First-principles data

Within r²SCAN, hexagonal YPtSn (P-62m, hexagonal) is found to have a K0 of 119 GPa. Cu2InGaO4 (P-3m1) was studied in r²SCAN, where its K0 equals 152 GPa. triclinic C14H11N5 (P-1, triclinic) was studied in r²SCAN+rVV10, where its K0 equals 14 GPa. tetragonal Fe3Rh4Si (I4/mmm, tetragonal) was studied in r²SCAN, where its K0 equals 220 GPa.